DFT results

Q: What does RPBE give for the Sc4Sb3Te (010) surface (#65)?
A: The non-dissociative N2 adsorption energy with the RPBE functional is -0.14 eV.